Within PBE, Sc2Si2V in C2/m, no. 12 is found to have a magnetic moment of 0.00 μB/formula unit.

O15PdTe7 in P1, no. 1 was studied in HSE06+D3, where its magnetic moment equals 0.00 μB/formula unit.

Ga2Ru3Sb5 in I-43m, no. 217 was studied in r2SCAN+rVV10, where its magnetic moment equals 0.00 μB/formula unit.

Al2In3Sb6Ti in Pmm2, no. 25 was studied in r²SCAN (remark: doubtful: the cell isn't fully relaxed; another spin order may be lower), where its magnetic moment equals 1.00 μB/formula unit.

Within LAK, Fe2Sb in P4/nmm, no. 129 (remark: other calculations of this phase find no net moment) is found to have a magnetic moment of 5.54 μB/formula unit.

Within optB86b-vdW, tr3-CaSi2 is found to have a magnetic moment of 0.00 μB/formula unit.

Within PBEsol, Sm2ZnGa in P4/mmm (remark: another spin order may be lower) is found to have a magnetic moment of 11.92 μB/formula unit.

AlOTi3 in Cmcm, no. 63 was studied in r²SCAN, where its magnetic moment equals 0.00 μB/formula unit.

Within r2SCAN+rVV10, Sr2LuTaO6 in R-3 is found to have a magnetic moment of 0.00 μB/formula unit.

CoTi5 in P4/mmm, no. 123 was studied in PBEsol, where its magnetic moment equals 0.22 μB/formula unit.

Th2S3 in Pnma was studied in revPBE, where its magnetic moment equals 0.00 μB/formula unit.

Within LDA, Fe3N in P6322 is found to have a magnetic moment of 5.94 μB/formula unit.

Within PBE, NaNbO3 in Pm-3m is found to have a magnetic moment of 0.00 μB/formula unit.

Within r²SCAN, Ac4C2Cl5 in C2/m, no. 12 is found to have a magnetic moment of 0.00 μB/formula unit.

Al2S2Se2Sr in C2, no. 5 was studied in HSE06, where its magnetic moment equals 0.00 μB/formula unit.

3R-MoSe2 was studied in r2SCAN+D4, where its magnetic moment equals 0.00 μB/formula unit.